DFT results

When Y₃Au₂In₄ (space group C2/m) is calculated with DFT-r2SCAN, the number of 4d electrons per yttrium atom in filled states is 2.0, the mean energy of the filled yttrium 4d states measured from the Fermi level is -2.42 eV, the number of 5d electrons per gold atom in filled states is 9.6, the mean energy of the filled gold 5d states measured from the Fermi level is -5.07 eV, the number of 5s electrons per indium atom in filled states is 1.1 and the mean energy of the filled indium 5s states measured from the Fermi level is -6.38 eV. We ran DFT-r2SCAN on YbMnIrGe₂ (space group I4̄m2) and found that its principal component of the electric field gradient at the manganese site is -1.11 ×10²¹ V/m², its EFG asymmetry (Mn) is 0.93, its magnitude of CQ(Mn) is 8.89 MHz, its highest-frequency Mn NQR line is 2.38 MHz, its principal component of the electric field gradient at the germanium site is 5.40 ×10²¹ V/m² and its EFG asymmetry (Ge) is 0.83. We ran r2SCAN with HSE06 band edges on a Sb_{Sn} center in LiNbO3-type zinc metastannate (space group R3c) (in the growth regime where the defect forms most readily) and found that its E_f(q = +1, EF = E_VBM) is -3.01 eV. When Hf₄N (space group Pm3̄m) (-2.25% axial strain along [001] at fixed cross-section) is calculated with HSE03, the calculated bandgap energy is 0.00 eV.